First-principles data

We ran r²SCAN on V6NiAu in Pm-3 and found that its magnetic moment is 0.00 μB per formula unit.

When Mn2Ni6H in P-3m1 is calculated with r²SCAN, the net magnetic moment is 10.88 μB/formula unit.

When CoPt in No. 141 is calculated with r²SCAN, the total spin moment is 2.38 μB per formula unit.

When Ca₁₅OsO₁₆ in No. 63 is calculated with r²SCAN, the net magnetic moment is 0.00 μB per formula unit.